Calculated properties

At the PET-OMat-S (machine-learned potential) level, Co2 Ga2 Sr1 (Fddd) (remark: without LO-TO splitting) shows a highest optical phonon frequency at Γ of 300 cm-1.